Within hybrid DFT (HSE06), AgTe7 in C2 is found to have a calculated direct gap Eg^dir of 0.92 eV.
FeCoPdPt in I-4m2, no. 119 was studied in DFT (r2SCAN), where its bare plasma frequency ωpl equals 5.95 eV, its root-mean-square Fermi velocity equals 6.41 ×10⁵ m/s, its electrical resistivity times electron MFP equals 11.4 ×10⁻¹⁶ Ω m², its min. plasma freq. equals 5.88 eV, its largest principal plasma frequency equals 6.08 eV and its electrical resistivity times electron mean free path (ρ·λ) for transport along the best axis equals 10.6 ×10⁻¹⁶ Ω m².
Within r2SCAN+U, Ti2Sn(PO4)3 in R-3c is found to have a rate of change of the band gap with pressure of -6.1 meV/GPa, a calculated ∂Eg/∂(ln V) of 0.82 eV, a logarithmic volume derivative of the magnetic moment of 0.52 and a B of 134 GPa.
Within r2SCAN+rVV10, Sn-119 Mossbauer data on In12Sn2Bi7 in P-6, no. 174 is found to have a site-averaged isomer shift δIS (CaSnO3 or SnO2 reference) of 3.06 mm/s.
Mg on Zn's site next to interstitial F in InGaZnO4 in P2/m (an ordered alloy) was studied in DFT (r2SCAN) (remark: Mg_Zn–F_i can rearrange into a lower defect; F_i can rearrange into a lower defect), where its binding energy of the complex for Mg_Zn⁰ + F_i⁰ -> (Mg_Zn–F_i)⁰ (isolated defects minus complex) equals 0.28 eV and its binding energy of the complex for Mg_Zn⁰ + F_i⁻¹ -> (Mg_Zn–F_i)⁻¹ (isolated defects minus complex) equals 0.31 eV.
Within hybrid DFT (HSE06), Nb_Hf in amorphous O-Hf-Si-N (18.2 at.% Hf, 18.2 at.% Si and 18.2 at.% N, balance O) (remark: this method failed its lab check in oxides; a learned potential made the glass) is found to have a standard deviation of the thermodynamic transition level ε(+1/0) with respect to the VBM, over sites of 0.38 eV and a standard deviation of the thermodynamic transition level ε(0/-1) with respect to the VBM, over sites of 0.22 eV.
Within r2SCAN+U, Li4BiCoO6 in C2, no. 5 is found to have a volume per atom of 9.4 Å3/atom.
Mg6Ir2Pt in P-3m1, no. 164 was studied in DFT (r2SCAN), where its position of the reflectivity dip equals 470 nm and its reflectance at the dip equals 47 %.
Ta0.6Hf0.4O2.3 deposited on 4H-SiC was studied in DFT (r2SCAN) (remark: a learned potential made the glass), where its density of the insulating layer equals 7.550 g/cc and its optical permittivity of the dielectric equals 4.013.
Ba6Ir2Ag in P-31m, no. 162 was studied in DFT (r2SCAN), where its convex hull distance ΔE_hull equals 34 meV atom⁻¹, its cohesive energy per atom equals 3.47 eV per atom, its crystallographic density Dx equals 5.39 g/cc and its formation energy with SOC equals -0.182 eV per atom.
Co2Te3 in R-3c, no. 167 was studied in DFT (r2SCAN) (remark: metallic, and in good metals electrons carry most of the heat), where its K/G equals 1.58, its longitudinal speed of sound equals 4.16 km s⁻¹, its S-wave velocity VS equals 2.44 km s⁻¹, its Debye-averaged speed of sound equals 2.70 km s⁻¹, its θD equals 292 K and its minimum lattice thermal conductivity equals 0.66 W m-1 K-1.
Within hybrid DFT (HSE06), Hf2Pt2GaSb in I-42d is found to have a calculated E_gap of 1.30 eV.